P3̄m1 Ta₂C (0001)/P6₃/mmc Zn (0001)
functional: r²SCAN+rVV10
work of separation W_sep: 3.37 J m-2
shortest interatomic distance across the interface: 2.63 angstrom
junction contact potential: 0.85 eV

rhombohedral Sr₄N₂ClF (space group R3̄m)
functional: r²SCAN+SOC
hole-band spin splitting: 0.00 meV
spin-splitting coefficient αVB: 0.00 eV Å
magnitude of the conduction-band spin splitting: 0.00 meV
spin-splitting strength α in the conduction band: 0.00 eV Å

orthorhombic GaY₃O (space group Cmcm)
functional: r²SCAN
partial DOS of Y 4d states at EF per eV and Y atom: 0.70
partial DOS of Ga 4s states at EF per eV and Ga atom: 0.014
partial DOS of Ga 4p states at EF per eV and Ga atom: 0.22
partial DOS of O 2p states at EF per eV and O atom: 0.030

LaCrFe11 (space group Imm2)
functional: r²SCAN
La atomic magnetic moment μ(La): -0.34 μ_B
Cr atomic magnetic moment μ(Cr): -3.01 μ_B

Sr2MnSi2O7 (space group P-421m), at 300 K
functional: r²SCAN+U
cubic anharmonic force as a percentage of the harmonic force at classical thermal displacements: 15
four-phonon scattering as a percentage of all scattering of heat-carrying phonons: 15
coherence contribution to lattice thermal conductivity in percent: 27

hexagonal Zn₃Cu₂La (space group P6/mmm)
functional: SevenNet-l3i5 (machine-learned potential)
elastic stiffness constant C44: 31.47 GPa
Poisson's ratio (Voigt–Reuss–Hill average): 0.332
longitudinal wave velocity of the polycrystalline aggregate: 3.978 km s⁻¹
isotropic aggregate VS: 1.995 km s⁻¹
Debye temperature from elastic wave velocities: 257.6 K

orthorhombic ZnLuRbTe₂S (space group Cmcm)
functional: r²SCAN+rVV10
ΔE_hull: 38 meV per atom
cohesive energy: 3.91 eV/atom
mass per unit volume: 5.79 g/cm^3
formation energy with SOC: -1.369 eV/atom

cubic BiMg₂₃La₆ (space group Fm3̄m)
functional: r²SCAN
imaginary dielectric function ε2 (interband only) at 0.5 eV: 95
imaginary dielectric function ε2 (interband only) at 0.75 eV: 71
imaginary dielectric function ε2 (interband only) at 1 eV: 47
imaginary dielectric function ε2 (interband only) at 1.25 eV: 34
imaginary dielectric function ε2 (interband only) at 1.5 eV: 29
imaginary dielectric function ε2 (interband only) at 2 eV: 20

orthorhombic OsOF₃ (space group Cmcm)
functional: r²SCAN+D3(BJ)-ATM
remark: doubtful
electronic density of states near the Fermi level (within about 0.2 eV): 0.139 states/eV per atom

tetragonal NbCs₂IBr₅ (space group I4mm)
functional: r²SCAN+rVV10 shifted to the HSE06 gap
calculated optical absorption onset relative to Eg: 0.38 eV
direct-transition absorption onset at α = 10 × 10⁴ cm⁻¹: 1.63 eV
optical absorption coefficient for vertical transitions at a wavelength of 589 nm: 0.00 per μm
ideal solar conversion efficiency of a 0.5 micron thick PV cell without phonon-assisted absorption: 11.0 %

rhombohedral In₂Ir₃Zr₂ (space group R3m), spin-orbit: if heavy
functional: Eliashberg theory (on r²SCAN's linear response, with PBEsol's spin-orbit correction)
ξ0 (clean limit, r2SCAN + any SOC correction): 140 nm
product λ⟨ω²⟩ of EPC constant and mean square phonon frequency: 151 meV²

tetragonal Zn₄CsAs₃ (space group P4/mmm)
functional: r²SCAN
vib. free energy (50 K): 21 meV per atom
vib. free energy (100 K): 14 meV per atom
vib. free energy (200 K): -13 meV per atom
vib. free energy (298 K): -52 meV per atom
vib. free energy (600 K): -215 meV per atom
vib. free energy (1000 K): -490 meV per atom

tetragonal AgRhBaSb₂ (space group P4/nmm)
functional: r²SCAN+rVV10
Vzz at the Ba nucleus: 3.62 ×10²¹ V/m²
asymmetry parameter of the electric field gradient at Ba: 0.00
Ba quadrupolar coupling constant CQ (absolute value): 20.7 MHz
highest ν_NQR(Ba): 10.3 MHz
Vzz at the Rh nucleus: -5.42 ×10²¹ V/m²
asymmetry parameter of the electric field gradient at Rh: 0.00

tetragonal PdRu₄Ti₅ (space group P4/mmm)
functional: r²SCAN
remark: metallic, and in good metals electrons carry most of the heat
bulk-to-shear modulus ratio: 2.41
vl: 6.25 km s⁻¹
transverse sound velocity: 3.23 km s⁻¹
mean sound velocity vm: 3.62 km s⁻¹
Debye temperature (ΘD): 440 K
minimum lattice thermal conductivity κ_min: 1.2 W m⁻¹ K⁻¹

NiSi(100)/Si(111) junction with Ru replacing Ni at the interface, 1.3×10¹⁴ cm⁻²
functional: HSE
remark: the contact is strongly strained; an idealized interface; the same calculation in r2SCAN failed its lab check
E(Ni site, 1st atomic layer of NiSi) − E(main interface site): 0.00 eV
ΔE (substituting for Ni in bulk NiSi, relative to the main interface site): 0.35 eV

orthorhombic Ag₉La₂Ca₃ (space group C222)
functional: r²SCAN
Ag–Ag nearest-neighbor distance: 2.80 angstrom
minimum Ca–Ag interatomic distance: 2.96 angstrom
Ca–Ca nearest-neighbor distance: 2.96 angstrom
minimum La–Ag interatomic distance: 3.17 angstrom

rhombohedral MgTl₂GeCl₆ (space group R3̄)
functional: r²SCAN+SOC
hole-band spin splitting: 0.00 meV
spin-splitting coefficient αVB: 0.00 eV Å
magnitude of the conduction-band spin splitting: 0.00 meV
spin-splitting strength α in the conduction band: 0.00 eV Å

monoclinic WTa₁₂O₃₃ (space group C2)
functional: r²SCAN
band-gap shift per unit pressure: -5.8 meV/GPa
calculated band gap volume deformation potential: 1.10 eV
calculated change in the smallest direct energy gap per unit volumetric strain: -1.11 eV
modulus of hydrostatic compression: 190 GPa

CoPt2Al2 (space group I4/mmm), (107) surface, no spin
functional: GGA-PBEsol
vacuum work function: 4.93 eV

YSb3 (space group Pmm2)
functional: r²SCAN+rVV10
wavelength of the reflectance dip: 630 nm
reflectivity at the bottom of the spectral dip: 54 %

Cs4Li2Cu5AlF24 (space group P2/m)
functional: r²SCAN+U
rigidity modulus: 30 GPa
Young's modulus: 76 GPa

hexagonal SnCdCa (space group P6̄2m)
functional: r²SCAN
Re(ε) at 633 nm: -1.1
dielectric loss factor ε″ at 633 nm wavelength: 37

monoclinic Ga₂CdSe₂S₂ (space group C2)
functional: r²SCAN+rVV10
energy spacing of the two uppermost valence bands: 0.04 eV

2D heterostructure HgI₂/WSe₂
functional: r²SCAN+rVV10 with HSE06 band edges
conduction band offset Ec(top layer) − Ec(bottom layer): -0.346 eV